Simulation summary

Crystal	Space group	Case	observed	Method	Remark	E$_{form}$ [eV per atom]
Fe$_{2}$Te$_{3}$	R$\bar{3}$	-	-	BEEF-vdW	-	-0.01
Ta$_{2}$Mn$_{4}$GeSi	P4/mmm	-	-	PBEsol	-	-0.30
Ti$_{3}$Ru$_{3}$SiP$_{2}$	P$\bar{6}$2m	-	-	r²SCAN+rVV10	-	-1.08
Sc$_{2}$PdIn	P4/mmm	-	-	r2SCAN	-	-0.67
Nb$_{3}$VO$_{10}$	Pm	-	-	PBEsol	-	-2.64
ZnZr$_{6}$N$_{4}$	Cmcm	-	-	r²SCAN+rVV10	-	-1.57
AgIn$_{2}$	Fm$\bar{3}$m	-	-	r2SCAN	-	-0.07
PtAu2Zn2	Cmmm	-	-	r2SCAN	-	-0.34
Y2TaRu5B2	P4/mbm	-	-	r2SCAN	-	-0.54
Ga$_{3}$In$_{2}$Bi$_{5}$	I$\bar{4}$m2	-	-	HSE06	-	-0.04
CsLaCdSe3	Cmcm	-	-	PET-OMat-S (machine-learned potential)	-	-1.44
Y6Ni2S	P21/c	-	-	r2SCAN	-	-0.64
Ti$_{2}$Os	P$\bar{3}$m1	-	-	r2SCAN	-	-0.57
Sc$_{2}$Mn$_{2}$Ni$_{3}$Rh	Fmmm	-	-	SevenNet-0 (machine-learned potential)	doubtful: it relaxed to a cell whose proportions differ from the given one's by over 8%	-0.41
BaTiNiAs2	I-4m2	-	-	r2SCAN	-	-1.05
α-Li$_{6}$UO$_{6}$	-	-	-	r2SCAN	-	-2.57
Mn$_{5}$CrO$_{12}$	C2/m	-	-	r²SCAN+U+rVV10	-	-1.78
CaSb$_{2}$O$_{4}$	P4$_{2}$/mbc	-	-	r2SCAN	-	-1.97
HoGa$_{3}$	P6$_{3}$/mmc	-	-	r2SCAN	-	-0.56
Cs$_{2}$ZrCl$_{6}$	P$\bar{3}$m1	-	Cs2ZrCl6 (Fm-3m): formation enthalpy -1992 kJ/mol (298 K)	WC	doubtful: it includes the strain energy of another functional's geometry	-2.07
Cs$_{2}$Ca$_{3}$Br$_{8}$	C2/m	-	-	r²SCAN+rVV10	-	-2.22
Rb$_{2}$Na$_{2}$Au$_{2}$SbP	Pm	-	-	PBEsol	-	-0.42
Zn$_{4}$S$_{3}$Se	P3m1	-	-	PET-MAD-S 1.6 (machine-learned potential)	-	-0.97
V$_{2}$Ni$_{12}$P$_{7}$	P$\bar{6}$	-	-	r2SCAN	-	-0.59
PtGaTaTe$_{5}$	P31m	-	-	r²SCAN+rVV10	-	-0.38
CdFeI4	I-4	-	-	r²SCAN+U+rVV10	-	-0.53
NbAl$_{2}$C$_{3}$	P3	-	-	r²SCAN+rVV10	-	-0.11
Ca$_{7}$Ag$_{16}$BiSe$_{16}$	P$\bar{3}$m1	-	-	r²SCANh	-	-0.92
YMoS$_{3}$	P$\bar{3}$1m	-	-	r2SCAN	-	-1.35
Cr$_{2.25}$V$_{0.75}$Ge	Pm$\bar{3}$n	substitutionally disordered alloy	-	r2SCAN	-	-0.09
AlGe$_{2}$AsO$_{8}$	Immm	-	-	r2SCAN	-	-1.98
Ag2VI3O11	Pbca	-	-	r²SCAN+rVV10, corrected for spin-orbit coupling	-	-0.78